Calculations on MgInFeCl6 in P312, #149 with GGA-PBEsol yield a unit cell volume (Z = 1) of 208.0 Å³. Calculations on Cs2ZnGe3S8 in P2_1/c, #14 with r2SCAN+D3 (remark: it relaxed far from the starting structure) yield a unit cell volume of 1529 Å³ and a number of atoms in the cell of 56. With PET-MAD-S 1.6 (machine-learned potential), we obtain for LaN in P63/mmc a unit cell volume of 73.08 Å³, a number of atoms in the cell of 4 and a volume per atom of 18.27 Å³. With GGA-PBE, we obtain for ZnO in P42/mnm a unit cell volume of 103.3 Å³ and a number of formula units Z of 4. With SevenNet-0 (machine-learned potential), we obtain for rutile TiO2 in P42/mnm a unit cell volume (Z = 2) of 64.22 Å³. With PET-OMat-S (machine-learned potential), we obtain for InB2P2Sb in P3m1, #156 a unit cell volume (6 atoms) of 110.3 Å³. Calculations on Ag6Cu in R-3, #148 with MACE-MPA-0 (machine-learned potential) yield a unit cell volume (hexagonal axes, Z = 3) of 362.4 Å³ and a volume per atom of 17.26 Å³. Calculations on Ga2AlB2P5 in Cm, #8 with r2SCAN+D3(BJ) yield a unit cell volume (20 atoms) of 326.9 Å³. Calculations on ZnTe in P63mc with Stillinger-Weber (force field) yield a unit cell volume (Z = 4) of 227.1 Å³. Calculations on RbCl2F in P4/mmm, #123 with vdW-DF-C09 yield a unit cell volume of 103.2 Å³ and a number of atoms in the cell of 4. With BEEF-vdW, we obtain for La5Si3 in I4/mcm, #140 a unit cell volume (Z = 4) of 895.7 Å³ and a volume per atom of 27.99 Å³. Calculations on YScPdAu in F-43m, #216 with r²SCAN yield a unit cell volume of 328.0 Å³ and a number of atoms in the cell of 16. Calculations on IrRu2 in I4/mmm, #139 with MS0 yield a unit cell volume of 81.11 Å³ and a number of atoms in the cell of 6. With r²SCAN, we obtain for Mn5Co in Cmmm a unit cell volume of 163.0 Å³ and a number of atoms in the cell of 12. With MACE-MPA-0 (machine-learned potential), we obtain for lithium gallium oxide in Fd-3m, #227 a unit cell volume of 578.5 Å³ and a number of formula units Z of 16. Calculations on metallic lithium in Im-3m, #229 with MACE-MPA-0 (machine-learned potential) yield a unit cell volume (2 atoms) of 40.34 Å³. With HSE, we obtain for β-tungsten monoboride in Cmcm, #63 a unit cell volume of 82.21 Å³ and a number of formula units Z of 4. With rVV10, we obtain for Sn4SiGe3Se12 in P1, #1 a unit cell volume of 567.2 Å³ and a number of formula units Z of 1. Calculations on VMnFeMg in F-43m with r²SCAN (remark: doubtful) yield a unit cell volume of 238.1 Å³, a number of atoms in the cell of 16 and a volume per atom of 14.88 Å³. Calculations on Lu2C3N6 in R32, #155 with HSE yield a unit cell volume (hexagonal axes, Z = 3) of 507.7 Å³. Calculations on Cs2RbIn9 in I-4m2, #119 with r²SCAN yield a unit cell volume (24 atoms) of 854.6 Å³. Calculations on MoGeSi in I4mm, #107 with GGA-PBE yield a unit cell volume (Z = 2) of 86.88 Å³ and a volume per atom of 14.48 Å³. With r²SCAN, we obtain for Er3CoSi3 in C2/m a unit cell volume of 531.2 Å³ and a number of atoms in the cell of 28. With r2SCAN+rVV10, we obtain for CdPdH2F8 in C2/m, #12 a unit cell volume of 291.4 Å³ and a number of atoms in the cell of 24.